DFT results

We ran ensemble Monte Carlo (on r2SCAN's valleys corrected by HSE06) on Li5GeP3 (Imm2, no. 44) (bands: hse06, direction: fastest, kelvin: 300, field: 100, length: 50) and found that its peak electron drift velocity is 2.05 10⁷ cm/s, its field required for 90% of maximum electron velocity is 110 kV/cm, its electron drift velocity vd at E = 100 kV/cm is 1.78 10⁷ cm/s, its electron ⟨E⟩ at 100 kV/cm is 0.096 eV, its average electron velocity over the first 50 nm at 100 kV/cm is 1.71 10⁷ cm/s and its electron drift mobility in the field direction from Monte Carlo simulation is 330 cm2/V·s.
We ran ensemble Monte Carlo (on r2SCAN's valleys corrected by HSE06) on wolframite InTaO4 (P2/c) (remark: with couplings borrowed from higher states) and found that its peak electron drift velocity is 1.13 10⁷ cm/s, its field required for 90% of maximum electron velocity is 840 kV/cm, its electron drift mobility in the field direction from Monte Carlo simulation is 46 cm2/V·s, its electron ⟨E⟩ at 300 kV/cm is 0.060 eV, its average electron velocity over the first 50 nm at 300 kV/cm is 0.70 10⁷ cm/s and its electron drift velocity vd at E = 300 kV/cm is 0.71 10⁷ cm/s.
We ran ensemble Monte Carlo (on r2SCAN's valleys corrected by HSE06) on Ca3SrO4 (Pm-3m, no. 221) (remark: still rising where the simulation ends) and found that its peak electron drift velocity is 1.55 10⁷ cm/s.